Calculated properties

Formula & Symmetry & Case & Method & Remark & Result \\
\hline
Ru$_{5}$CoZr$_{2}$B$_{2}$ & P4/mbm & - & DFT-r2SCAN & - & 4d-projected local density of states at the Fermi level per eV per zirconium atom 0.27; 3d-projected local density of states at the Fermi level per eV per cobalt atom 0.39; 4d-projected local density of states at the Fermi level per eV per ruthenium atom 0.50; 2p-projected local density of states at the Fermi level per eV per boron atom 0.086 \\
Al$_{2}$Zn$_{3}$Cu & P6$_{3}$/mmc & - & r2SCAN+rVV10 & - & density ρ 6.15 g/cm3; atomization energy per atom 2.80 eV/atom; density of states at the Fermi level 0.275 per eV per atom \\
CsYbS2 & R-3m & - & r2SCAN+rVV10 & - & number of electrons in occupied 5p states per Cs atom 5.9; centre of gravity of the occupied Cs 5p states with respect to the Fermi energy -8.35 eV; number of electrons in occupied 5d states per Yb atom 1.9; number of electrons in occupied 4f states per Yb atom 13.2; centre of gravity of the occupied Yb 4f states with respect to the Fermi energy -1.75 eV; number of electrons in occupied 3p states per S atom 4.9 \\
PuSF & P4/nmm & - & DFT-r2SCAN & - & number of electrons in occupied 6d states per Pu atom 1.3; centre of gravity of the occupied Pu 6d states with respect to the Fermi energy -4.42 eV; number of electrons in occupied 5f states per Pu atom 5.2; centre of gravity of the occupied Pu 5f states with respect to the Fermi energy -1.31 eV; number of electrons in occupied 3p states per S atom 4.5; centre of gravity of the occupied S 3p states with respect to the Fermi energy -3.22 eV \\
PuHgCl$_{6}$ & C2/m & - & DFT-HSE06 & - & computed band gap 2.19 eV \\
MgTiO$_{3}$(0001)/OsP$_{2}$(010) heterointerface & - & - & r2SCAN+rVV10 with HSE06 band edges & - & VBM of the film relative to the substrate -1.58 eV; CBM of the film relative to the substrate 2.31 eV \\
ferroelectric orthorhombic HfO$_{2}$ & - & defect pair of a substitutional titanium impurity at the hafnium site and a vacant hafnium site (TiHf–VHf) & PBE0 & Ti_Hf–v_Hf(-5) may not be converged; Ti_Hf–v_Hf(-6) may not be converged; Ti_Hf–v_Hf can rearrange into a lower defect & (5-/6-) charge transition level above the VBM 6.17 eV \\
Al$_{3}$Ga$_{2}$InAs$_{6}$ & P3m1 & (0001) in-plane biaxial strain of +1.5% & PBEsol+D3(BJ) & - & average volume per atom 23.5 Å^3/atom \\
Ca8PdSn2 & C2/m & - & DFT-r2SCAN & - & Re ε$_{r}$ at 633 nm wavelength -0.82; ε″(633 nm) 15 \\
Ru(0001) on Ta2C(0001) (anti-CdI2 structure) & - & - & r2SCAN+rVV10 & - & work of separation (WoS) 6.19 J/m2; W$_{ad}$ (capped at 2γ_metal) 6.19 J/m2; wetting angle 24.7 deg; interface spacing 2.26 Å \\
Be$_{2}$TeSe & I$\bar{4}$2d & - & r2SCAN with independent particles and HSE06's gap, where absorption reaches 1 per μm & 1.19 eV above the gap & photon energy at which the absorption coefficient reaches 1 μm⁻¹ 4.14 eV \\
YFrTe$_{2}$ & R$\bar{3}$m & - & r2SCAN+rVV10 & - & mean Fr Bader volume 43.8 Å3; mean Y Bader volume 16.8 Å3; mean Te Bader volume 49.2 Å3 \\
BaGd2O4 & Pnma & - & DFT-r2SCAN & - & mean atoms-in-molecules (AIM) charge on Ba 1.51 e; mean atoms-in-molecules (AIM) charge on Gd 2.10 e; mean atoms-in-molecules (AIM) charge on O -1.43 e \\
Pd$_{3}$Pt$_{3}$ScY$_{5}$ & Imm2 & - & DFT-PBEsol & - & computed band gap 0.00 eV \\
LaPS$_{4}$ & I4$_{1}$/acd & - & r2SCAN+rVV10 and r2SCAN & - & Froehlich coupling parameter of the electron polaron 3.12; electron polaron binding energy E$_{p}$ 99 meV; average LO phonon energy 30 meV \\
TiAl3-type Pt$_{3}$V & - & -3% strain applied along the [001] axis & SevenNet-0 (machine-learned potential) & - & energy relative to the unstrained structure 4.750 meV/atom; uniaxial stress σ (positive in tension) -3.209 GPa \\
NpInCsBr$_{6}$ & P312 & - & r2SCAN+U & - & nearest-neighbour Np–Br distance 2.78 Å; nearest-neighbour In–Br distance 3.25 Å; nearest-neighbour Cs–Br distance 3.65 Å \\
Ni$_{2}$PdTiGe$_{2}$ & P4mm & - & DFT-PBEsol & - & formation energy -0.51 eV/atom \\
In$_{2}$LaSr & P4/mmm & - & DFT-r2SCAN & - & ρ × λ (worst axis) 23.6 ×10⁻¹⁶ Ω m² \\
Ba2Mg2As2O & C2/m & electrons & r2SCAN with spin–orbit coupling & - & (S²σ/τ)_max at T = 300 K subject to abs(S) ≥ 100 μV/K 3.0 ×10¹⁰ W/(m K² s); (S²σ/τ)_max at T = 600 K subject to abs(S) ≥ 100 μV/K 8.3 ×10¹⁰ W/(m K² s); (S²σ/τ)_max at T = 900 K subject to abs(S) ≥ 100 μV/K 19 ×10¹⁰ W/(m K² s) \\
Bi$_{2}$In$_{6}$Pt & P$\bar{6}$2m & - & r2SCAN+rVV10 & - & unscreened Drude ħω_p 5.07 eV; minimum unscreened plasma energy over polarizations 4.62 eV; lowest plasmon excitation energy 12.17 eV; LSPR quality factor −ε′/ε″ (λ = 633 nm) 0.60; solar absorptance of an opaque sample 26 %; luminous transmittance of a 10 nm thick film 14 % \\
PbSb$_{2}$Te$_{4}$ & R$\bar{3}$m & (10$\bar{1}$4) face, terminated by Te over Sb & r2SCAN+rVV10 & - & γ$_{surf}$ 0.39 J/m2 \\
H in an interstitial site at the interface of a TiN(001) film with an InP(001) substrate & - & at a coverage of 1.43 × 10¹⁴ atoms cm⁻² & DFT-HSE06 & the Fermi level reaches a band edge; an idealized interface; the same calculation in r2SCAN failed its lab check on Si and Ge & n-type Schottky barrier Φ$_{Bn}$ 0.38 eV; p-type SBH 0.97 eV \\
PdRb$_{2}$F$_{2}$I$_{2}$ & Pmm2 & - & SevenNet-0 (machine-learned potential) & - & average volume per atom 32.5 Å^3/atom \\